DFT results

Calculations on TaW in Cmmm with PBEsol yield a volume of the conventional unit cell of 65.99 Å³, a number of atoms in the cell of 4 and a volume per atom of 16.50 Å³.
Calculations on C2H2Cl4 in P2_1/c, no. 14 with rVV10 yield a volume of the conventional unit cell of 1110 Å³, a number of atoms in the cell of 64 and a volume per atom of 17.34 Å³.
With HSE06, we obtain for KBiO3 in P-31c, no. 163 a volume of the conventional unit cell of 342.8 Å³, a number of atoms in the cell of 20 and a volume per atom of 17.14 Å³.
Calculations on VO2 in P2_1/c, no. 14 with r²SCAN yield a volume of the conventional unit cell (Z = 4) of 110.0 Å³ and a volume per atom of 9.169 Å³.
With r²SCAN, we obtain for SrMgLi2Ga2 in P-3m1, no. 164 a volume of the conventional unit cell (6 atoms) of 133.2 Å³.
With HSE12s+SOC, we obtain for Ti3TaNb2W3Al3 in Cmm2, no. 35 a volume of the conventional unit cell of 392.0 Å³ and a number of formula units Z of 2.
With PBEsol, we obtain for Ta3SbS10 in Pmm2, no. 25 a volume of the conventional unit cell (Z = 1) of 358.0 Å³.
Calculations on K2ZnSn2Se6 in P4/ncc with r²SCAN yield a volume of the conventional unit cell of 1353 Å³, a number of atoms in the cell of 44 and a volume per atom of 30.76 Å³.
With r²SCAN, we obtain for Ca2Co3As4 in P-4m2, no. 115 a volume of the conventional unit cell of 157.2 Å³ and a number of formula units Z of 1.
Calculations on Mn2Ni2P2O in I4/mmm, no. 139 with r2SCAN+rVV10 yield a volume of the conventional unit cell (14 atoms) of 168.3 Å³.
Calculations on Cs3RbK2Au3Cl3 in Cm, no. 8 with r²SCAN yield a volume of the conventional unit cell (Z = 2) of 966.0 Å³.
With PBEsol, we obtain for Mn2RuGaN in P4/mmm a volume of the conventional unit cell of 55.79 Å³ and a number of formula units Z of 1.
Calculations on delta-ZrH2 in Fm-3m, no. 225 with PBE yield a volume of the conventional unit cell (12 atoms) of 111.1 Å³.
With PBEsol, we obtain for K2MnH6 in Fm-3m a volume of the conventional unit cell (36 atoms) of 525.7 Å³.
With r²SCAN, we obtain for InSb7 in Im-3m, no. 229 a volume of the conventional unit cell (Z = 2) of 431.7 Å³.
Calculations on In4Sb3As in P-43m, no. 215 with WC yield a volume of the conventional unit cell of 268.4 Å³ and a number of formula units Z of 1.
With r²SCAN, we obtain for ZrIr2Ga in I4/mmm, no. 139 a volume of the conventional unit cell (Z = 2) of 126.4 Å³.
With BEEF-vdW, we obtain for Ti4Cr4C3N in I4mm, no. 107 a volume of the conventional unit cell (Z = 2) of 260.0 Å³.
Calculations on zinc-blende GaSb in F-43m with PBEsol yield a volume of the conventional unit cell of 228.3 Å³, a number of atoms in the cell of 8 and a volume per atom of 28.54 Å³.
Calculations on Cu2HgIn2S5 in Cm, no. 8 with PBEsol yield a volume of the conventional unit cell of 434.2 Å³, a number of formula units Z of 2 and a volume per atom of 21.71 Å³.
Calculations on GeC3 in P-4m2 with SCAN yield a volume of the conventional unit cell of 34.61 Å³ and a number of formula units Z of 1.
Calculations on KNiRuO4 in Pm, no. 6 with HSE06 yield a volume of the conventional unit cell of 97.65 Å³, a number of atoms in the cell of 7 and a volume per atom of 13.95 Å³.
Calculations on Mg3S2Te in Immm with LDA yield a volume of the conventional unit cell of 234.6 Å³ and a number of formula units Z of 2.
With PBEsol, we obtain for TaTiNb5V5 in P2/m, no. 10 a volume of the conventional unit cell (Z = 1) of 187.5 Å³.